According to r²SCAN, Ta_Y in Y40O60 glass (mean over sites, Fermi level at the valence band's top, against bcc Ta and hcp Y) (remark: the same calculation in HSE06 failed its lab check; a learned potential made the glass) has a formation energy (charge +2) of -2.51 eV, a formation energy (charge +1) of 0.96 eV, a formation energy (charge 0) of 4.36 eV and a formation energy (charge -1) of 8.24 eV.
At the r²SCAN level, C_i in La18.18Si18.18O63.64 glass (mean over sites, Fermi level at the valence band's top, against graphite) (remark: the same calculation in HSE06 failed its lab check; a learned potential made the glass) shows a formation energy (charge -2) of 10.19 eV, a formation energy (charge -3) of 13.99 eV and a formation energy (charge -4) of 17.23 eV.
According to r²SCAN, Li_Si in Si42.86N57.14 glass (at.%) (mean over sites, Fermi level at the valence band's top, against bcc Li and Si) (remark: the same calculation in HSE06 failed its lab check in oxides; a learned potential made the glass) has a formation energy (charge -1) of 5.14 eV, a formation energy (charge -2) of 6.62 eV and a formation energy (charge -3) of 8.44 eV.